Simulation summary

When TaNb5InBi (space group Pmm2) is calculated with DFT (PBEsol), the volume of the unit cell (Z = 1) is 148.0 Å³.

We ran rev-vdW-DF2 on Mo2 Re1 S5 Te1 (space group Cm, monoclinic) and found that its unit-cell volume (Z = 2) is 347.3 Å³.

We ran r2SCAN+rVV10 on S3 Ta1 Tl1 (space group Pnma, orthorhombic) and found that its unit cell volume (Z = 4) is 459.8 Å³.

When Co1 Cr1 Fe1 Si1 (space group F-43m, cubic) is calculated with DFT-LDA (remark: doubtful), the unit cell volume (Z = 4) is 167.2 Å³ and the volume per atom is 10.45 Å³.